Simulation summary

compound  symmetry  theory  remark  result
B2 AlIr  Pm-3m, No. 221  PBE  -  unit-cell volume (2 atoms) 27.44 Å³
Ba3YInS6  R-3c  r2SCAN+rVV10  -  unit-cell volume (hexagonal axes, Z = 6) 1747 Å³
C15H12N4O4S  P-1  r2SCAN+rVV10  -  unit-cell volume (72 atoms) 722.2 Å³
D019 InNi3  -  PET-OMat-S (machine-learned potential)  -  unit-cell volume 104.1 Å³; number of atoms in the cell 8; volume per atom 13.01 Å³
Pb5Ge2S5Se2  R3m, No. 160  MACE-MPA-0 (machine-learned potential)  -  unit-cell volume (hexagonal axes) 1089 Å³; number of atoms in the cell 42; volume per atom 25.93 Å³
SnGeSi2O8  Pm  PBEsol  -  unit-cell volume (12 atoms) 111.3 Å³; volume per atom 9.279 Å³
L21 SnMnPd2  -  BEEF-vdW  -  unit-cell volume 272.6 Å³; number of atoms in the cell 16
AlAgTa2  I4/mmm, No. 139  SevenNet-l3i5 (machine-learned potential)  -  unit-cell volume 137.8 Å³; number of formula units Z 2; volume per atom 17.22 Å³
SnBi2PbO6  P4/mmm, No. 123  PET-OMat-S (machine-learned potential)  -  unit-cell volume (10 atoms) 166.7 Å³
SrPH  R3m, No. 160  PBEsol  -  unit-cell volume (hexagonal axes) 179.5 Å³; number of formula units Z 3; volume per atom 19.94 Å³
NpTe  Fm-3m  MACE-MPA-0 (machine-learned potential)  -  unit-cell volume 239.7 Å³; number of atoms in the cell 8
Ge2Sc2SeTe4  Cm, No. 8  r2SCAN  -  unit-cell volume (18 atoms) 512.3 Å³
LiSc2BiO6  R3  HSE06  -  unit-cell volume (hexagonal axes) 356.9 Å³; number of formula units Z 3; volume per atom 11.90 Å³
Ga3P2As  P3m1, No. 156  PBE+D3(BJ)  -  unit-cell volume 128.8 Å³; number of formula units Z 1; volume per atom 21.46 Å³
Ba3SSe2  P-3m1, No. 164  r2SCAN  -  unit-cell volume (Z = 1) 212.9 Å³; volume per atom 35.49 Å³
AlGa3AsSb2P  Pm, No. 6  AM05  -  unit-cell volume (8 atoms) 199.3 Å³
GaAgMgS3  Cm, No. 8  r2SCAN  -  unit-cell volume (Z = 2) 263.6 Å³; volume per atom 21.96 Å³
In3As2Sb  P3m1, No. 156  MACE-MPA-0 (machine-learned potential)  -  unit-cell volume (6 atoms) 191.3 Å³
Ta2Sc7RbB16O2  R-3m, No. 166  r2SCAN+rVV10  -  unit-cell volume (hexagonal axes, Z = 3) 868.6 Å³
Ga2PbSnP2As2  Cm, No. 8  r2SCAN  -  unit-cell volume (32 atoms) 702.1 Å³; volume per atom 21.94 Å³
SrCaRu2O6  I-42m  PBEsol  -  unit-cell volume 231.8 Å³; number of formula units Z 2
LiAs  P4/mmm  PET-OMAD-S (machine-learned potential)  -  unit-cell volume 31.37 Å³; number of formula units Z 1
orpiment (diarsenic trisulfide)  -  AM05  it relaxed far from the starting structure  unit-cell volume (20 atoms) 792.2 Å³
MoTaSnSe6  P3m1  LDA  -  unit-cell volume (9 atoms) 190.8 Å³
Al3RhMg2  R-3m, No. 166  r2SCAN  -  unit-cell volume (hexagonal axes, 18 atoms) 299.6 Å³
Ti16N17  P-1, No. 2  r2SCAN+rVV10  -  unit-cell volume 317.5 Å³; number of formula units Z 1
potassium nitrate  R3m, No. 160  HSE06  -  unit-cell volume (hexagonal axes) 242.4 Å³; number of atoms in the cell 15; volume per atom 16.16 Å³
ordered Cd0.2Hg0.8Te  R3m, No. 160  PBEsol  -  unit-cell volume (hexagonal axes, 30 atoms) 1033 Å³; volume per atom 34.44 Å³
wurtzite lanthanum nitride  -  r2SCAN+rVV10  -  unit-cell volume 86.60 Å³; number of atoms in the cell 4
Zr2O  P-3m1  r2SCAN  -  unit-cell volume 48.29 Å³; number of formula units Z 1; volume per atom 16.10 Å³
In6TeO12  R-3  SCAN  -  unit-cell volume (hexagonal axes, 57 atoms) 701.6 Å³
AlGaMo  Amm2, No. 38  r2SCAN+rVV10  -  unit-cell volume 178.8 Å³; number of atoms in the cell 12